Computed values

orthorhombic aluminum bromide (Imm2) was studied in r²SCAN+rVV10, where its magnetic moment equals 0.00 μB per formula unit.

Heusler Co2MnGa was studied in r2SCAN, where its magnetic moment equals 4.30 μB per formula unit.

Within r2SCAN, tetragonal Mn2Fe2NiIrGa2 (P-4m2) is found to have a magnetic moment of 0.00 μB per formula unit.

Within PBE+U, orthorhombic LiNb2VO8 (Pmmn) is found to have a magnetic moment of 0.00 μB per formula unit.